First-principles data

r²SCAN gives orthorhombic CaY2Ir2GeSi2 (space group Cmcm, #63) a ρ of 7.78 g/cm^3, an energy above the lowest-energy combination of other phases of 43 meV per atom, a crystal binding energy relative to isolated atoms of 5.74 eV atom⁻¹ and a DOS at the Fermi level of 0.45 per eV per atom.
r²SCAN+rVV10 and HSE06 predicts that triclinic C18H20CuN4O6 (space group P-1, #2) has a static dielectric constant of 3.7.